Crystal, Space group, Method, Result
calcium copper arsenide (CaCu4As3), P4/mmm, DFT (r2SCAN), unscreened Drude plasma energy 3.88 eV; lowest volume plasmon energy Ep 15.90 eV; solar-weighted absorptance of an optically thick sample 52 %; visible light transmission (VLT) through a 10 nm film 35 %; hyperbolic bandwidth 0.00 eV; average interband ε₂ between 800 and 2500 nm 18
Y3Zn3Al8, Immm, DFT (r2SCAN), unscreened Drude plasma energy 3.71 eV; smallest principal Drude plasma energy ħω_p 3.05 eV; lowest volume plasmon energy Ep 14.47 eV; solar-weighted absorptance of an optically thick sample 37 %; visible light transmission (VLT) through a 10 nm film 14 %; hyperbolic bandwidth 0.00 eV
Mo3Rh5 intermetallic, Amm2, DFT (r2SCAN), unscreened Drude plasma energy 4.27 eV; smallest principal Drude plasma energy ħω_p 3.60 eV; lowest volume plasmon energy Ep 10.50 eV; solar-weighted absorptance of an optically thick sample 32 %; visible light transmission (VLT) through a 10 nm film 9 %; hyperbolic bandwidth 0.00 eV
Pu2BrF4, R-3m, r2SCAN+U, unscreened Drude plasma energy 0.37 eV; lowest volume plasmon energy Ep 0.56 eV; width of the transparent window on the high-energy side of the plasmon 2.41 eV; solar-weighted absorptance of an optically thick sample 89 %; visible light transmission (VLT) through a 10 nm film 94 %; average interband ε₂ between 800 and 2500 nm 0.10
La3CuZn2 intermetallic, Cmmm, DFT (r2SCAN), unscreened Drude plasma energy 3.83 eV; smallest principal Drude plasma energy ħω_p 3.74 eV; lowest volume plasmon energy Ep 11.69 eV; localised surface plasmon Q factor (−ε1/ε2) for 633 nm light 0.16; solar-weighted absorptance of an optically thick sample 38 %; visible light transmission (VLT) through a 10 nm film 23 %
Sr2GaSn3 intermetallic, Cm, DFT (r2SCAN), unscreened Drude plasma energy 2.79 eV; smallest principal Drude plasma energy ħω_p 1.25 eV; lowest volume plasmon energy Ep 12.10 eV; solar-weighted absorptance of an optically thick sample 47 %; visible light transmission (VLT) through a 10 nm film 20 %; hyperbolic bandwidth 0.05 eV
SrRhIrGe2, P4/nmm, DFT (r2SCAN), unscreened Drude plasma energy 3.71 eV; smallest principal Drude plasma energy ħω_p 1.95 eV; lowest volume plasmon energy Ep 14.50 eV; localised surface plasmon Q factor (−ε1/ε2) for 633 nm light 0.48; solar-weighted absorptance of an optically thick sample 39 %; visible light transmission (VLT) through a 10 nm film 32 %
Cu4BaSbAs2, P4/mmm, DFT (r2SCAN), unscreened Drude plasma energy 4.26 eV; smallest principal Drude plasma energy ħω_p 3.29 eV; lowest volume plasmon energy Ep 13.18 eV; localised surface plasmon Q factor (−ε1/ε2) for 633 nm light 0.24; solar-weighted absorptance of an optically thick sample 49 %; visible light transmission (VLT) through a 10 nm film 54 %
CoPd3Al6, P3m1, DFT (r2SCAN), unscreened Drude plasma energy 5.30 eV; smallest principal Drude plasma energy ħω_p 4.18 eV; lowest volume plasmon energy Ep 17.13 eV; solar-weighted absorptance of an optically thick sample 43 %; visible light transmission (VLT) through a 10 nm film 33 %; hyperbolic bandwidth 0.00 eV
Ta2WMo6 intermetallic, C2/m, DFT (r2SCAN), unscreened Drude plasma energy 6.87 eV; smallest principal Drude plasma energy ħω_p 6.77 eV; lowest volume plasmon energy Ep 10.89 eV; localised surface plasmon Q factor (−ε1/ε2) for 633 nm light 0.05; solar-weighted absorptance of an optically thick sample 34 %; visible light transmission (VLT) through a 10 nm film 15 %